Calculated properties

monoclinic PtNi₃Al₄ (space group Pm)
functional: PET-OMat-S (machine-learned potential)
conventional cell volume (8 atoms): 103.9 Å³